At the r2SCAN with HSE06 band edges level, zinc-site neodymium in ordered Mg$_{0.5}$Zn$_{0.5}$S (Pmc2$_1$, #26) (remark: further charges may be stable) shows a zero-phonon line energy E$_{ZPL}$ for capture of a hole by the defect with charge 0 of 3.41 eV, a structural relaxation energy after a defect of charge 0 captures a hole of 0.38 eV, an average phonon energy ⟨ħω⟩ for hole trapping at a defect of charge 0 of 34 meV, a S (Huang–Rhys, lower bound) for h⁺ capture at q = 0 of 11.0, a classical NMP hole-capture barrier (initial charge state 0) of 6.09 eV and a PL peak position for radiative hole capture by the 0 charge state of 3.04 eV.
At the r2SCAN+rVV10 with HSE06 band edges level, Te on Ga's site in Ga2TeSe2 (I41md) (remark: further charges may be stable; From another starting structure this defect rearranged the whole cell, so a lower form exists, its energies are upper limits, and its levels may be wrong) shows an E$_{ZPL}$ (electron capture, initial charge 0) of 1.38 eV, a lattice reorganization energy λ (e⁻ capture, initial q = 0) of 0.46 eV, an average phonon energy ⟨ħω⟩ for electron trapping at a defect of charge 0 of 17 meV, a lower limit of the Huang-Rhys parameter for electron capture at q = 0 of 28.1, a classical barrier for electron capture by multiphonon emission at a center of charge 0 of 0.45 eV and an emission maximum assuming radiative electron capture by a center of charge 0 of 0.92 eV.
At the r2SCAN+rVV10 with HSE06 band edges level, As vacancy in Ga5As3Se3 (Pmm2) (site 2g at 0 0.17 0.76) (remark: further charges may be stable) shows an E$_{ZPL}$ (electron capture, initial charge +1) of 0.96 eV, a lattice reorganization energy λ (e⁻ capture, initial q = +1) of 0.48 eV, an average phonon energy ⟨ħω⟩ for electron trapping at a defect of charge +1 of 15 meV, a lower limit of the Huang-Rhys parameter for electron capture at q = +1 of 31.0, a classical barrier for electron capture by multiphonon emission at a center of charge +1 of 0.12 eV and an emission maximum assuming radiative electron capture by a center of charge +1 of 0.48 eV.
At the r2SCAN+rVV10 with HSE06 band edges level, sulfur-site tin in 2H-WS$_2$ (P6$_3$/mmc, #194) shows an E$_{ZPL}$ (electron capture, initial charge 0) of 0.93 eV, a lattice reorganization energy λ (e⁻ capture, initial q = 0) of 0.16 eV, an average phonon energy ⟨ħω⟩ for electron trapping at a defect of charge 0 of 21 meV, a lower limit of the Huang-Rhys parameter for electron capture at q = 0 of 7.4, a classical barrier for electron capture by multiphonon emission at a center of charge 0 of 0.95 eV and an emission maximum assuming radiative electron capture by a center of charge 0 of 0.77 eV.
At the r2SCAN+rVV10 with HSE06 band edges level, Pr vacancy in Cs3Pr2PmS6 (C2/m) (remark: further charges may be stable) shows an E$_{ZPL}$ (electron capture, initial charge -2) of 1.51 eV, a lattice reorganization energy λ (e⁻ capture, initial q = -2) of 0.55 eV, an average phonon energy ⟨ħω⟩ for electron trapping at a defect of charge -2 of 21 meV, a lower limit of the Huang-Rhys parameter for electron capture at q = -2 of 26.3, a classical barrier for electron capture by multiphonon emission at a center of charge -2 of 0.43 eV and an emission maximum assuming radiative electron capture by a center of charge -2 of 0.97 eV.
According to r2SCAN with HSE06 band edges, Fe vacancy in FeSe2 (Pa-3) (remark: further charges may be stable) has a zero-phonon line energy E$_{ZPL}$ for capture of a hole by the defect with charge +3 of 0.80 eV, a structural relaxation energy after a defect of charge +3 captures a hole of 0.48 eV, an average phonon energy ⟨ħω⟩ for hole trapping at a defect of charge +3 of 24 meV, a S (Huang–Rhys, lower bound) for h⁺ capture at q = +3 of 19.6 and a classical NMP hole-capture barrier (initial charge state +3) of 0.05 eV.
At the r2SCAN with HSE06 band edges level, Ge vacancy in Sr5Ge2N6 (C2/c) shows a zero-phonon line energy E$_{ZPL}$ for capture of a hole by the defect with charge -1 of 2.01 eV, a structural relaxation energy after a defect of charge -1 captures a hole of 1.08 eV, a PL peak position for radiative hole capture by the -1 charge state of 0.92 eV and a luminescence band width at room temperature for capture of a hole by the defect with charge -1 of 0.66 eV.
At the r2SCAN with HSE06 band edges level, zinc-site nickel in ordered Cd$_{0.25}$Zn$_{0.75}$O (Pmn2$_1$, #31) (at (0, 0.82, 0.5), Wyckoff 2a) (remark: further charges may be stable) shows a zero-phonon line energy E$_{ZPL}$ for capture of a hole by the defect with charge 0 of 1.42 eV, a structural relaxation energy after a defect of charge 0 captures a hole of 0.57 eV, an average phonon energy ⟨ħω⟩ for hole trapping at a defect of charge 0 of 56 meV, a S (Huang–Rhys, lower bound) for h⁺ capture at q = 0 of 10.2, a classical NMP hole-capture barrier (initial charge state 0) of 0.32 eV and a PL peak position for radiative hole capture by the 0 charge state of 0.85 eV.